Computed values

ordered MgIn0.5Al0.5 [Pmmm, no. 47] | r²SCAN | plasma frequency: 8.74 eV | rms Fermi velocity: 13.0 ×10⁵ m/s | resistivity times mean free path: 8.74 ×10⁻¹⁶ Ω m² | lowest plasma frequency: 8.58 eV | highest plasma frequency: 8.83 eV | resistivity times mean free path along best axis: 8.59 ×10⁻¹⁶ Ω m²
FeRu6P4 [P-6m2, no. 187] | r²SCAN | plasma frequency: 2.68 eV | rms Fermi velocity: 3.20 ×10⁵ m/s | resistivity times mean free path: 22.9 ×10⁻¹⁶ Ω m² | lowest plasma frequency: 1.84 eV | highest plasma frequency: 3.84 eV | resistivity times mean free path along best axis: 11.2 ×10⁻¹⁶ Ω m²
MgIn4Sn3 [Immm] | r²SCAN | plasma frequency: 7.43 eV | rms Fermi velocity: 11.4 ×10⁵ m/s | resistivity times mean free path: 10.9 ×10⁻¹⁶ Ω m² | lowest plasma frequency: 6.11 eV | highest plasma frequency: 8.25 eV | resistivity times mean free path along best axis: 8.76 ×10⁻¹⁶ Ω m²
Ti2RhAuAl2 [P-6m2, no. 187] | r²SCAN | plasma frequency: 2.98 eV | rms Fermi velocity: 3.31 ×10⁵ m/s | resistivity times mean free path: 20.2 ×10⁻¹⁶ Ω m² | lowest plasma frequency: 2.47 eV | highest plasma frequency: 3.20 eV | resistivity times mean free path along best axis: 18.9 ×10⁻¹⁶ Ω m²
ScTiCo [P-62m] | r²SCAN | plasma frequency: 2.87 eV | rms Fermi velocity: 2.12 ×10⁵ m/s | resistivity times mean free path: 14.1 ×10⁻¹⁶ Ω m² | lowest plasma frequency: 2.26 eV | highest plasma frequency: 3.80 eV | resistivity times mean free path along best axis: 7.73 ×10⁻¹⁶ Ω m²
Pd12Cu6Te [R-3, no. 148] | r²SCAN | plasma frequency: 3.12 eV | rms Fermi velocity: 2.72 ×10⁵ m/s | resistivity times mean free path: 16.0 ×10⁻¹⁶ Ω m² | lowest plasma frequency: 3.06 eV | highest plasma frequency: 3.24 eV | resistivity times mean free path along best axis: 14.4 ×10⁻¹⁶ Ω m²
Ca2ZnSn3 [P6_3/mmc, no. 194] | r²SCAN | plasma frequency: 1.40 eV | rms Fermi velocity: 4.40 ×10⁵ m/s | resistivity times mean free path: 119 ×10⁻¹⁶ Ω m² | lowest plasma frequency: 1.35 eV | highest plasma frequency: 1.48 eV | resistivity times mean free path along best axis: 116 ×10⁻¹⁶ Ω m²
Ca2Au6Ge3 [P-62m, no. 189] | r²SCAN | plasma frequency: 3.77 eV | rms Fermi velocity: 5.42 ×10⁵ m/s | resistivity times mean free path: 21.8 ×10⁻¹⁶ Ω m² | lowest plasma frequency: 2.94 eV | highest plasma frequency: 5.04 eV | resistivity times mean free path along best axis: 13.4 ×10⁻¹⁶ Ω m²
NiZr6N3 [P2_1/m, no. 11] | r²SCAN | plasma frequency: 2.23 eV | rms Fermi velocity: 2.46 ×10⁵ m/s | resistivity times mean free path: 27.0 ×10⁻¹⁶ Ω m² | lowest plasma frequency: 1.54 eV | highest plasma frequency: 3.00 eV | resistivity times mean free path along best axis: 16.1 ×10⁻¹⁶ Ω m²
YTiIr2Ga [I-4m2, no. 119] | r²SCAN | plasma frequency: 3.75 eV | rms Fermi velocity: 4.09 ×10⁵ m/s | resistivity times mean free path: 15.0 ×10⁻¹⁶ Ω m² | lowest plasma frequency: 3.29 eV | highest plasma frequency: 3.96 eV | resistivity times mean free path along best axis: 13.0 ×10⁻¹⁶ Ω m²
Mg4Ag15In [P4/mmm, no. 123] | r²SCAN | plasma frequency: 7.33 eV | rms Fermi velocity: 11.5 ×10⁵ m/s | resistivity times mean free path: 11.0 ×10⁻¹⁶ Ω m² | lowest plasma frequency: 7.19 eV | highest plasma frequency: 7.40 eV | resistivity times mean free path along best axis: 10.7 ×10⁻¹⁶ Ω m²
Sc2FeGa8 [P4/mmm, no. 123] | r²SCAN | plasma frequency: 3.53 eV | rms Fermi velocity: 4.97 ×10⁵ m/s | resistivity times mean free path: 21.5 ×10⁻¹⁶ Ω m² | lowest plasma frequency: 3.50 eV | highest plasma frequency: 3.57 eV | resistivity times mean free path along best axis: 20.9 ×10⁻¹⁶ Ω m²
ordered Hf0.75Ti0.25As0.5P0.5 [P3m1, no. 156] | r²SCAN | plasma frequency: 2.76 eV | rms Fermi velocity: 4.35 ×10⁵ m/s | resistivity times mean free path: 30.8 ×10⁻¹⁶ Ω m² | lowest plasma frequency: 2.03 eV | highest plasma frequency: 3.06 eV | resistivity times mean free path along best axis: 25.7 ×10⁻¹⁶ Ω m²
Ag7SiF12 [R-3, no. 148] | r²SCAN | plasma frequency: 0.88 eV | rms Fermi velocity: 1.46 ×10⁵ m/s | resistivity times mean free path: 99.8 ×10⁻¹⁶ Ω m² | lowest plasma frequency: 0.80 eV | highest plasma frequency: 1.01 eV | resistivity times mean free path along best axis: 77.4 ×10⁻¹⁶ Ω m²
Hf3Zr3FeAl2 [P-62m] | r²SCAN | plasma frequency: 3.03 eV | rms Fermi velocity: 2.69 ×10⁵ m/s | resistivity times mean free path: 17.4 ×10⁻¹⁶ Ω m² | lowest plasma frequency: 1.59 eV | highest plasma frequency: 4.74 eV | resistivity times mean free path along best axis: 8.52 ×10⁻¹⁶ Ω m²
MgHf6Rh5 [Immm, no. 71] | r²SCAN | plasma frequency: 3.01 eV | rms Fermi velocity: 3.27 ×10⁵ m/s | resistivity times mean free path: 19.0 ×10⁻¹⁶ Ω m² | lowest plasma frequency: 2.39 eV | highest plasma frequency: 3.34 eV | resistivity times mean free path along best axis: 16.1 ×10⁻¹⁶ Ω m²
AgMgIn2Te4 [Fmm2, no. 42] | r2SCAN+rVV10 | plasma frequency: 2.80 eV | rms Fermi velocity: 7.47 ×10⁵ m/s | resistivity times mean free path: 49.5 ×10⁻¹⁶ Ω m² | lowest plasma frequency: 1.07 eV | highest plasma frequency: 4.52 eV | resistivity times mean free path along best axis: 20.1 ×10⁻¹⁶ Ω m²
La2Ir9B6 [P6/mmm, no. 191] | r²SCAN | plasma frequency: 3.89 eV | rms Fermi velocity: 6.00 ×10⁵ m/s | resistivity times mean free path: 21.9 ×10⁻¹⁶ Ω m² | lowest plasma frequency: 3.35 eV | highest plasma frequency: 4.13 eV | resistivity times mean free path along best axis: 19.9 ×10⁻¹⁶ Ω m²
Pd2SnSb [Pmma] | r²SCAN | plasma frequency: 6.16 eV | rms Fermi velocity: 9.08 ×10⁵ m/s | resistivity times mean free path: 12.3 ×10⁻¹⁶ Ω m² | lowest plasma frequency: 5.92 eV | highest plasma frequency: 6.49 eV | resistivity times mean free path along best axis: 11.4 ×10⁻¹⁶ Ω m²
LaZnSn [P63/mmc] | r²SCAN | plasma frequency: 1.52 eV | rms Fermi velocity: 3.98 ×10⁵ m/s | resistivity times mean free path: 88.2 ×10⁻¹⁶ Ω m² | lowest plasma frequency: 1.16 eV | highest plasma frequency: 1.68 eV | resistivity times mean free path along best axis: 75.0 ×10⁻¹⁶ Ω m²
Zr3Pd4Cu2 [C2/m] | r²SCAN | plasma frequency: 3.15 eV | rms Fermi velocity: 3.92 ×10⁵ m/s | resistivity times mean free path: 21.2 ×10⁻¹⁶ Ω m² | lowest plasma frequency: 2.47 eV | highest plasma frequency: 3.93 eV | resistivity times mean free path along best axis: 14.5 ×10⁻¹⁶ Ω m²
Y2IrPt3Al4 [P-4m2, no. 115] | r²SCAN | plasma frequency: 4.30 eV | rms Fermi velocity: 4.31 ×10⁵ m/s | resistivity times mean free path: 13.8 ×10⁻¹⁶ Ω m² | lowest plasma frequency: 3.54 eV | highest plasma frequency: 4.63 eV | resistivity times mean free path along best axis: 11.8 ×10⁻¹⁶ Ω m²
Y5ScAl4 [P4/mmm, no. 123] | r²SCAN | plasma frequency: 2.65 eV | rms Fermi velocity: 4.19 ×10⁵ m/s | resistivity times mean free path: 31.7 ×10⁻¹⁶ Ω m² | lowest plasma frequency: 1.75 eV | highest plasma frequency: 3.00 eV | resistivity times mean free path along best axis: 25.0 ×10⁻¹⁶ Ω m²
Sc2Ni8P [Amm2] | r²SCAN | plasma frequency: 2.96 eV | rms Fermi velocity: 2.50 ×10⁵ m/s | resistivity times mean free path: 15.5 ×10⁻¹⁶ Ω m² | lowest plasma frequency: 2.53 eV | highest plasma frequency: 3.28 eV | resistivity times mean free path along best axis: 12.5 ×10⁻¹⁶ Ω m²